r²SCAN+rVV10 run on trechmannite (AgAsS₂) finished: shear modulus = 16 GPa, Young's modulus = 41 GPa
DFT-r2SCAN run on W2RuNi2Si4 (P3m1), (11-20) surface, 5.9 Å film finished: work function = 4.65 eV
DFT-r2SCAN run on tetragonal LaTaN₂O (P4mm, No. 99) finished: volume = 13.6 Å³ per atom
DFT-HSE06 run on rhombohedral TlCeSe₂ (R3̄m, No. 166) finished: calculated band gap = 2.11 eV
DFT-HSE06 run on monoclinic Mg₂PbZnS₄ (Pm, No. 6) finished: formation energy = -1.01 eV per atom
r²SCAN with HSE06 band edges run on tetragonal YZnAsO (P4/nmm, No. 129), F dopant on an O site, at the allowed chemical potentials that minimize its formation energy (remark: further charges may be stable) finished: formation energy with Fermi level in mid gap = 0.57 eV
r²SCAN and r²SCAN+rVV10 run on orthorhombic Cd₃SeS₂ (Fdd2, No. 43) (remark: signs depend on the cell's orientation) finished: ions' part of the Pockels coefficient (r42) = -1.05 pm/V, ions' part of the Pockels coefficient (r23) = -1.03 pm/V, ions' part of the Pockels coefficient (r51) = 1.05 pm/V, ions' part of the Pockels coefficient (r13) = 1.04 pm/V, ions' part of the Pockels coefficient (r33) = 0.01 pm/V
r²SCAN+U+rVV10 run on triclinic NiClF₃ (P1, No. 1) finished: energy above hull = 124 meV/atom, density = 3.15 g/cm³
r²SCAN+rVV10 run on monoclinic ordered GeSe₀.₅S₀.₅ (P2₁/m, No. 11) finished: mean Bader basin volume (Ge) = 19.1 Å³, mean Bader basin volume (Se) = 26.9 Å³, mean Bader basin volume (S) = 24.4 Å³
DFT-r2SCAN run on Ho3AuO6 (P-1) (remark: 4f levels left out) finished: energy above hull = 0.0 meV/atom, density = 9.85 g/cm³, formation energy with spin-orbit coupling = -3.054 eV/atom
r²SCAN with HSE06 band edges run on monoclinic Ge(SeO₃)₂ (P2₁/c, No. 14), Ga dopant on a Ge site finished: zero phonon line (electron capture at charge 0) = 4.45 eV, relaxation energy (electron capture at charge 0) = 1.03 eV, mean phonon energy (electron capture at charge 0) = 66 meV, lower bound on the Huang Rhys factor (electron capture at charge 0) = 15.7, classical barrier to nonradiative capture (electron capture at charge 0) = 2.85 eV, emission peak if radiative (electron capture at charge 0) = 3.42 eV
DFT-HSE06 run on orthorhombic CaYCuTeSe₂ (Cmcm, No. 63), Mg dopant on a Cu site finished: transition level above valence band (+1/0) = 1.42 eV, transition level below conduction band (+1/0) = 0.04 eV